First-principles data

Q: What does r²SCAN give for LaSnF7 (P2_1) (remark: signs depend on the cell's orientation)?
A: The EO coefficient r63 is -0.05 pm/V and the EO coefficient r41 is -0.02 pm/V.

Task: estimate the r²SCAN and r²SCAN+rVV10 result for ordered AgGaTe0.5Se1.5 (C2) (remark: signs depend on the cell's orientation).
Answer: EO coefficient r61 2.21 pm/V and EO coefficient r22 -1.16 pm/V

Q: What does r²SCAN give for KNiIO6 (P312) (remark: signs depend on the cell's orientation)?
A: The EO coefficient r22 is -0.81 pm/V and the EO coefficient r41 is -0.11 pm/V.

Q: What does r²SCAN give for Tl3Ga9O2S13 (P-6) (remark: signs depend on the cell's orientation)?
A: The EO coefficient r11 is -2.59 pm/V and the EO coefficient r22 is 2.05 pm/V.

Q: What does r²SCAN give for Sr2As6O11 (P1) (remark: signs depend on the cell's orientation)?
A: The EO coefficient r21 is -0.45 pm/V, the EO coefficient r63 is 0.43 pm/V, the EO coefficient r53 is -0.39 pm/V, the EO coefficient r51 is 0.33 pm/V, the EO coefficient r31 is -0.20 pm/V and the EO coefficient r52 is 0.13 pm/V.

Task: estimate the r²SCAN and r²SCAN+rVV10 result for barium hexafluoroarsenate (P1) (remark: signs depend on the cell's orientation).
Answer: EO coefficient r22 -1.87 pm/V, EO coefficient r12 1.83 pm/V, EO coefficient r61 1.61 pm/V, EO coefficient r52 0.47 pm/V, EO coefficient r41 0.43 pm/V and EO coefficient r32 0.17 pm/V

Q: What does r²SCAN give for lanthanum zirconate (Cmc2_1) (remark: signs depend on the cell's orientation)?
A: The EO coefficient r13 is 4.24 pm/V, the EO coefficient r23 is 3.58 pm/V, the EO coefficient r51 is 0.52 pm/V, the EO coefficient r33 is 0.21 pm/V and the EO coefficient r42 is 0.07 pm/V.

Task: estimate the r²SCAN result for Ag2O3 (Fdd2) (remark: signs depend on the cell's orientation).
Answer: EO coefficient r33 -4.27 pm/V, EO coefficient r51 -1.98 pm/V, EO coefficient r42 1.61 pm/V, EO coefficient r23 1.35 pm/V and EO coefficient r13 -1.17 pm/V